Calculated properties

| formula | symmetry | functional | bulk modulus [GPa] |
|---|---|---|---|
| SrMg<sub>2</sub>Pd<sub>2</sub> | I4/mmm, #139 | r²SCAN | 60 |